* Ba2BiMnO6 (Fm-3m): HSE calculated bandgap energy 0.00 eV
* MgCu4P2 (P42/mnm), -2.4% biaxial strain in the (001) plane: GGA-PBEsol lowest ω_opt(Γ) (< 0 if imaginary) 87.66 1/cm
* La17Sn6ReO36 (P1): r²SCAN formation enthalpy -3.01 eV per atom
* (111) orthorhombic Sr3Tl5 surface (Cmcm), Sr termination above Sr and 2 Tl: r²SCAN mean in-plane tensile surface stress 0.8 N/m